Simulation summary

Compound & Space group & Method & Electronic density of states at the Fermi level N(E$_{F}$) [per eV per atom] \\
\hline
Sc3IrPd2 & Cmmm & r2SCAN meta-GGA & 0.55 \\